DFT results

Within r²SCAN, AgCrHfS4 (space group Cm) is found to have a molar heat capacity at constant volume at 50 K of 46.2 J/(mol K), a molar heat capacity at constant volume at 100 K of 93.1 J/(mol K), a molar heat capacity at constant volume at 200 K of 142.8 J/(mol K), a molar heat capacity at constant volume at 298 K of 158.9 J/(mol K), a molar heat capacity at constant volume at 600 K of 170.8 J/(mol K) and a molar heat capacity at constant volume at 1000 K of 172.9 J/(mol K).

Within r²SCAN, MgAmH4 (space group Cmc21) is found to have a convex hull distance ΔE_hull of 4 meV per atom, a cohesive energy E_c of 2.65 eV atom⁻¹, a D(E_F) of 0.07 per eV per atom, an unenhanced Sommerfeld coefficient γ of 1.02 mJ/(mol K²), a mass per unit volume of 6.65 g/cm^3 and a SOC-corrected formation energy of -0.417 eV atom⁻¹.